Calculated properties

MoTa$_{2}$S$_{6}$ (space group P6$_{3}$/mcm, hexagonal) by DFT-PBE => magnetic moment 0.00 μB per formula unit
AuCoMn$_{2}$Sb$_{2}$ (space group P$\bar{4}$m2, tetragonal) by PBEsol+SOC (remark: another spin order may be lower) => magnetic moment 8.02 μB per formula unit
Fe2SnSi (space group P-6m2) by DFT-r2SCAN (remark: another spin order may be lower) => magnetic moment 3.83 μB per formula unit
Ga$_{4}$Sr$_{3}$O$_{9}$ (space group P$\bar{1}$, triclinic) by DFT-r2SCAN => magnetic moment 0.00 μB per formula unit
Al$_{3}$FeZnCu$_{2}$Te$_{8}$ (space group P$\bar{4}$2$_{1}$m, tetragonal) by r2SCAN+rVV10 => magnetic moment 0.00 μB per formula unit
dirhenium heptoxide (space group R$\bar{3}$, rhombohedral) by DFT-r2SCAN => magnetic moment 0.00 μB per formula unit
Cu$_{2}$RhZr (space group Pmmn, orthorhombic) by r2SCAN+rVV10 => magnetic moment 0.00 μB per formula unit
inverse Heusler CoMn$_{2}$Si by DFT (LDA) => magnetic moment 2.99 μB per formula unit
Cd$_{3}$PI$_{2}$ (space group P$\bar{3}$m1, trigonal) by r2SCAN+rVV10 => magnetic moment 0.00 μB per formula unit
2-manganese tetraphosphide by AM05 => magnetic moment 0.00 μB per formula unit
Sn$_{3}$Rh$_{2}$Mg (space group R3m, rhombohedral) by DFT-r2SCAN => magnetic moment 0.00 μB per formula unit
KMnTe2 (space group I-4m2) by DFT-r2SCAN => magnetic moment 4.0 μB per formula unit
Zn15Ni13Mn2O30(OH)2 (space group Cm) by r2SCAN+U => magnetic moment 0.00 μB per formula unit
ErK$_{3}$O$_{3}$ (space group C2/m, monoclinic) by DFT-r2SCAN (remark: 4f moments left out) => magnetic moment 0.00 μB per formula unit
LaNiO6Cl (space group P312) by DFT-r2SCAN (remark: not the ground state) => magnetic moment 2.00 μB per formula unit
MnZrSi (space group P$\bar{6}$2m, hexagonal) by DFT-r2SCAN => magnetic moment 2.7 μB per formula unit
Cu$_{2}$CaO$_{3}$ (space group Pmmn, orthorhombic) by r2SCAN+U => magnetic moment 0.00 μB per formula unit
Magnéli phase Ti$_{7}$O$_{13}$ by r2SCAN+U => magnetic moment 1.0 μB per formula unit
Hg$_{2}$AuSc$_{3}$N$_{2}$ (space group P$\bar{3}$m1, trigonal) by r2SCAN+rVV10 => magnetic moment 0.00 μB per formula unit
MoTiP (space group P$\bar{6}$2m, hexagonal) by DFT-r2SCAN => magnetic moment 0.00 μB per formula unit
Ba3Ni4P4H2 (space group P4/mmm) by DFT-r2SCAN => magnetic moment 0.00 μB per formula unit
lead chloride iodide (space group P$\bar{6}$2m, hexagonal) by r2SCAN+rVV10 => magnetic moment 0.00 μB per formula unit
manganese niobate (space group P4$_{2}$/mnm, tetragonal) by DFT-r2SCAN (remark: other calculations of this phase find no net moment) => magnetic moment 5.00 μB per formula unit
ThAl$_{2}$Ba$_{3}$O$_{8}$ (space group P2$_{1}$, monoclinic) by DFT-r2SCAN => magnetic moment 0.00 μB per formula unit
MnGeCl$_{6}$ (space group R3, rhombohedral) by DFT-PBEsol (remark: another spin order may be lower) => magnetic moment 5.00 μB per formula unit
Tb3S4 (space group I-43d) by DFT-r2SCAN (remark: 4f moments left out) => magnetic moment 0.00 μB per formula unit
OsMn$_{2}$Si (space group F$\bar{4}$3m, cubic) by WC => magnetic moment 2.02 μB per formula unit
Al$_{4}$Cr (space group I4/m, tetragonal) by DFT (LDA) => magnetic moment 0.33 μB per formula unit
LaFe3Ni2Ga (space group P63/mmc) by DFT-PBE (remark: another spin order may be lower) => magnetic moment 7.20 μB per formula unit
Mo$_{2}$CuF$_{8}$ (space group P2/m, monoclinic) by r2SCAN+U => magnetic moment 5.00 μB per formula unit
MnCo5Ge3 (space group P63/mcm) by DFT-r2SCAN => magnetic moment 5.20 μB per formula unit
EuRe6Fe6 (space group Immm) by PBE+U (remark: another spin order may be lower) => magnetic moment 5.08 μB per formula unit